Ho₂PdGe₆ (Amm2, no. 38)
functional: r2SCAN
volume-normalised absorption cross-section of a small spherical particle in water over 400–700 nm: 13 μm²/μm³
volume-normalised absorption cross-section of a small spherical particle in water over 700–1350 nm: 3.8 μm²/μm³